Simulation summary

Compound; Symmetry; Theory; Remark; Result
CsNO3; Pmmn; MACE-MPA-0 (machine-learned potential); -; cell volume (10 atoms) 199.0 Å³
La2BiAs; P4/mmm; SCAN+rVV10; -; "unit-cell volume 130.7 Å³; number of formula units Z 1"
monoclinic K₃SmAs₂S₈; C2/c, No. 15; revPBE; -; "unit cell volume 1791 Å³; number of formula units Z 4"
CsTiV2W8Si22N44; Pm; r2SCAN; -; unit cell volume (Z = 1) 1037 Å³
hexagonal VB₂; -; rMS-RPBEl; -; "volume of the conventional unit cell 23.61 Å³; number of formula units Z 1; volume per atom 7.872 Å³"
TiTaN; Cmmm; PET-OMat-S (machine-learned potential); -; unit cell volume (12 atoms) 156.0 Å³
trigonal InAlP₂; P3m1, No. 156; PBEsol; -; "volume of the unit cell 91.25 Å³; number of atoms in the cell 4"
rhombohedral Au₃NiSn₃; R3̄, No. 148; r2SCAN; -; "unit-cell volume (hexagonal axes) 857.5 Å³; number of atoms in the cell 42"
MgHgPBr; R3m; LDA; -; "conventional cell volume (hexagonal axes, Z = 3) 323.8 Å³; volume per atom 26.98 Å³"
6H-SiC; P6₃mc, No. 186; AM05; -; "unit cell volume 123.9 Å³; number of atoms in the cell 12; volume per atom 10.32 Å³"
stetindite (CeSiO₄); -; PBE; -; "conventional cell volume 312.5 Å³; number of formula units Z 4"
monoclinic In₃Ga₅C₆; Pm, No. 6; PET-MAD-S 1.6 (machine-learned potential); -; "cell volume V 203.1 Å³; number of atoms in the cell 14"
hexagonal AuAlS₂; P6₃/mmc, No. 194; SevenNet-0 (machine-learned potential); -; "unit cell volume 160.9 Å³; number of formula units Z 2"
PdP2O6; Pmna; PBE; -; conventional cell volume (Z = 2) 261.4 Å³
HfVS4; Pc; PBEsol; -; "cell volume 208.4 Å³; number of atoms in the cell 12; volume per atom 17.37 Å³"
cubic Zr₂MoAu; Fm3̄m, No. 225; HSE12s; -; "unit cell volume (Z = 4) 302.7 Å³; volume per atom 18.92 Å³"
tetragonal CsMnBi; P4/nmm, No. 129; r2SCAN; -; "volume of the unit cell 219.3 Å³; number of formula units Z 2"
monoclinic Hf₂IrPdSi₂; P2₁/c, No. 14; PET-OMat-S (machine-learned potential); -; "conventional cell volume 386.2 Å³; number of atoms in the cell 24"
trigonal Ba₃Ga₃SbSi₂O₁₄; P321, No. 150; r2SCAN; -; "unit-cell volume 325.4 Å³; number of atoms in the cell 23"
Ti2TaNb; Fm-3m; PBE; -; "unit cell volume 279.8 Å³; number of formula units Z 4; volume per atom 17.49 Å³"
monoclinic Y₄PdO₇; C2/m, No. 12; SevenNet-0 (machine-learned potential); -; cell volume (Z = 2) 328.5 Å³
rock-salt GeSe; Fm3̄m, No. 225; PBE; -; "unit-cell volume 181.7 Å³; number of atoms in the cell 8"
Sn4S7Se; R3m; PET-OMAD-S (machine-learned potential); -; "volume of the conventional unit cell (hexagonal axes) 838.5 Å³; number of formula units Z 3"
monoclinic WNb₄; C2/m, No. 12; HSE03; -; "conventional cell volume 173.3 Å³; number of atoms in the cell 10"
Pd2Sb; Cmc21; r2SCAN; -; "unit cell volume (Z = 8) 422.2 Å³; volume per atom 17.59 Å³"
tetragonal PbSe; I4₁/a, No. 88; r2SCAN+rVV10; -; "conventional cell volume (32 atoms) 935.7 Å³; volume per atom 29.24 Å³"
triclinic Li₄Te₃S; P1, No. 1; PBEsol; -; "unit cell volume 193.2 Å³; number of atoms in the cell 8"
Ru3Co; P-6m2; PBE; doubtful; "unit cell volume 52.51 Å³; number of formula units Z 1"
orthorhombic Ga₃NPAs; Imm2, No. 44; PBEsol; -; "unit cell volume 210.8 Å³; number of atoms in the cell 12; volume per atom 17.56 Å³"
cubic HfZrPd₄; F4̄3m, No. 216; TM; -; "cell volume V (24 atoms) 405.6 Å³; volume per atom 16.90 Å³"
Ti2NbPd; P4/mmm; r2SCAN; -; volume of the unit cell (4 atoms) 65.56 Å³
tetragonal SiGeO₄; I4̄m2, No. 119; PBEsol; -; "volume of the unit cell 116.6 Å³; number of formula units Z 2"